DFT results

compound & space group & system & functional & result & lab value \\
\hline
La8CoNi2Ir & P2/m & - & r2SCAN & width of hyperbolic range 0.00 eV; mean interband ε2 from 800 to 2500 nm 36 & - \\
hexagonal MnScO$_{3}$ & - & - & r²SCAN+U & mean linear thermal expansion at 300 K 7.3 ppm/K; mean linear thermal expansion from 300 to 1000 K 8.9 ppm/K; fully quasi harmonic thermal expansion at 300 K 7.5 ppm/K; mean Gruneisen parameter at 300 K 1.39; thermal pressure at 300 K 4.0 MPa/K; zero point swelling 0.80 % of volume & - \\
Tl$_{2}$PtI$_{4}$Br$_{2}$ & C2/m & - & r²SCAN+rVV10 & formation energy -0.53 eV/atom & - \\
LaPdScS3 & P21/m & - & r2SCAN & colour CIELAB (L*) 63; colour CIELAB (a*) -1; colour CIELAB (b*) -3; colour CIELAB (C*) 3 & - \\
RaV$_{2}$O$_{5}$ & Pmmn & - & HSE06 & computed least direct gap 3.49 eV; computed band gap with spin-orbit coupling 3.36 eV & - \\
CaIrSb2 & P4/nmm & - & r2SCAN & computed band gap 0.00 eV & - \\
Sr$_{2}$Sc$_{2}$Si$_{2}$O & I4/mmm & - & r2SCAN & mean Bader charge (Sr) 1.34 e; mean Bader charge (Sc) 1.62 e; mean Bader charge (Si) -2.21 e; mean Bader charge (O) -1.50 e & - \\
Ca$_{2}$Ag$_{2}$Al$_{3}$ & C2/m & - & r2SCAN & field gradient Vzz (Ca) -1.39 ×10²¹ V/m²; field gradient's asymmetry (Ca) 0.69; quadrupole coupling size (Ca) 1.37 MHz; highest NQR line (Ca) 0.279 MHz; field gradient Vzz (Ag) 5.81 ×10²¹ V/m²; field gradient's asymmetry (Ag) 0.71 & - \\
2H-InAs & - & +0.8% uniaxial strain parallel to [0001] & r2SCAN & lattice constant a 4.303 Å; lattice constant c 7.140 Å; density 5.503 g/cm³; mean distance to the nearest neighbour 2.645 Å; shortest distance from As to its first shell of neighbours 2.645 Å; longest distance from As to its first shell of neighbours 2.663 Å & unstrained InAs (wurtzite, P63mc): a = 4.274 Å; unstrained InAs (zincblende, F-43m): density 5.667 g/cm³ \\
SnNb$_{2}$O$_{6}$ & R3m & - & r²SCAN shifted to the HSE06 gap & refractive index at long wavelengths 2.30; electronic permittivity 5.28; refractive index at 589 nm 2.40; birefringence at long wavelengths 0.068; birefringence at 589 nm 0.070; Abbe number 18 & - \\
YScIn$_{2}$N$_{4}$ & Cmmm & - & PBEsol & volume 12.7 Å³/atom & - \\
Bi$_{4}$Ta$_{2}$O$_{11}$ & P$\bar{1}$ & - & r2SCAN & static dielectric constant 66.6 & - \\
P-4m2 InGaSb2(100) [zincblende (110)] on P-43m Cu3VS4(110) & - & - & r²SCAN+rVV10 & work of separation 0.74 J/m²; shortest distance across 2.53 Å; interface dipole 0.15 eV & - \\
Rh2Co4AlGa5 & I4/mmm & - & SevenNet-l3i5 (machine-learned potential) & lowest optical phonon at the zone centre (negative if imaginary) 85.77 cm⁻¹ & - \\
cubic K$_{2}$Se(110) on top of tetragonal CdZnTe$_{2}$(100) [zincblende (110)] & - & - & r²SCAN+rVV10 with HSE06 band edges & valence offset (film less substrate) -1.07 eV; conduction offset (film less substrate) 0.365 eV & - \\
KNaTe & Pnma & nitrogen on the tellurium site (NTe) & r²SCAN+rVV10 with HSE06 band edges & emission width at 300 K (hole capture at charge -1) 0.40 eV & - \\